Computed values

- Mn₃Se₄ (Fd3̄m, cubic): r2SCAN C44 26.70 GPa, largest single-site spin moment (m_max) 4.272 Bohr magnetons, Poisson's ratio νH in the Hill approximation 0.401
- SrPdH6 (R-3m): MACE-MPA-0 (machine-learned potential) C44 25.41 GPa, Poisson's ratio νH in the Hill approximation 0.258, longitudinal wave velocity of the polycrystalline aggregate 4.246 km/s, polycrystalline shear wave velocity 2.424 km/s, ΘD (elastic) 367.5 K
- Cu₈Ge (I4/mmm, tetragonal): PET-MAD-S 1.6 (machine-learned potential) C44 80.29 GPa, Poisson's ratio νH in the Hill approximation 0.325, longitudinal wave velocity of the polycrystalline aggregate 4.639 km/s, polycrystalline shear wave velocity 2.360 km/s, ΘD (elastic) 345.2 K
- MgFeGa (I4mm, tetragonal): SevenNet-0 (machine-learned potential) (remark: not the ground state) C44 53.62 GPa, Poisson's ratio νH in the Hill approximation 0.318
- Hf₂MoMn₃ (R3̄m, rhombohedral): MACE-MPA-0 (machine-learned potential) C44 50.04 GPa, Poisson's ratio νH in the Hill approximation 0.350, longitudinal wave velocity of the polycrystalline aggregate 4.808 km/s, polycrystalline shear wave velocity 2.310 km/s, ΘD (elastic) 312.5 K
- Ti₂TaSn (P4₂/mmc, tetragonal): PET-OMat-S (machine-learned potential) (remark: doubtful: the cell is unstable against strain in DFT) C44 2.91 GPa, Poisson's ratio νH in the Hill approximation 0.426
- PbWF₆ (R3̄, rhombohedral): SevenNet-0 (machine-learned potential) C44 16.70 GPa, Poisson's ratio νH in the Hill approximation 0.216, longitudinal wave velocity of the polycrystalline aggregate 1.887 km/s, polycrystalline shear wave velocity 1.136 km/s, ΘD (elastic) 140.6 K
- Pt₃Si (Pm3̄m, cubic): rev-vdW-DF2 C44 70.14 GPa, Poisson's ratio νH in the Hill approximation 0.381, longitudinal wave velocity of the polycrystalline aggregate 4.331 km/s, polycrystalline shear wave velocity 1.902 km/s, ΘD (elastic) 260.4 K
- Cs (Im3̄m, cubic): MS2 (remark: from a calculation that gave no moduli) C44 1.4 GPa, C66 1.4 GPa [experimental value: C44 1.44 GPa (bcc, single crystal, 280 K)]
- RbYTe₂ (P3̄m1, trigonal): MACE-MPA-0 (machine-learned potential) C44 12.63 GPa, Poisson's ratio νH in the Hill approximation 0.251, longitudinal wave velocity of the polycrystalline aggregate 3.115 km/s, polycrystalline shear wave velocity 1.796 km/s, ΘD (elastic) 175.8 K
- MgAu₂In (Fm3̄m, cubic): PBEsol C44 43.27 GPa, Poisson's ratio νH in the Hill approximation 0.414
- La₅Y₃Sb₈ (R3̄m, rhombohedral): PET-OMAD-S (machine-learned potential) C44 40.39 GPa, Poisson's ratio νH in the Hill approximation 0.351, longitudinal wave velocity of the polycrystalline aggregate 3.513 km/s, polycrystalline shear wave velocity 1.681 km/s, ΘD (elastic) 177.3 K
- MgAl₂GeO₆ (R3̄, rhombohedral): MACE-MPA-0 (machine-learned potential) C44 46.25 GPa, Poisson's ratio νH in the Hill approximation 0.246, longitudinal wave velocity of the polycrystalline aggregate 7.964 km/s, polycrystalline shear wave velocity 4.624 km/s, ΘD (elastic) 701.5 K
- Co4Al3Si (R3): PET-OMat-S (machine-learned potential) C44 83.97 GPa, Poisson's ratio νH in the Hill approximation 0.290, longitudinal wave velocity of the polycrystalline aggregate 6.822 km/s, polycrystalline shear wave velocity 3.710 km/s, ΘD (elastic) 542.0 K
- Ta₂VFe (P4/mmm, tetragonal): PET-OMat-S (machine-learned potential) C44 67.66 GPa, Poisson's ratio νH in the Hill approximation 0.347, longitudinal wave velocity of the polycrystalline aggregate 4.664 km/s, polycrystalline shear wave velocity 2.257 km/s, ΘD (elastic) 306.0 K